Computed values

We ran r2SCAN meta-GGA on rhombohedral Lu$_3$AlO$_6$ in R$\bar{3}$ (for T = 600 K) and found that its median heat-carrier MFP is 52 nm, its κ-weighted median phonon speed is 2.9 km s⁻¹ and its median phonon lifetime (heat-carrying modes) is 15 ps.

When holes in 2H-MoSe2 in P63/mmc is calculated with r2SCAN+SOC (remark: The undoped crystal's own electrons and holes change the coefficient by 10 μV/K or more up to 10¹⁸ per cm³ at 900 K, and the second set's often at heavier doping and lower temperature too. Those values hang on the gap, and on giving electrons and holes the same relaxation time. r2SCAN usually makes a gap too narrow. HSE06 gives these bands a gap of 1.46 eV), the (PF/τ)_max (300 K) is 5.7 ×10¹⁰ W/(m K² s), the (PF/τ)_max (600 K) is 19 ×10¹⁰ W/(m K² s) and the (PF/τ)_max (900 K) is 38 ×10¹⁰ W/(m K² s).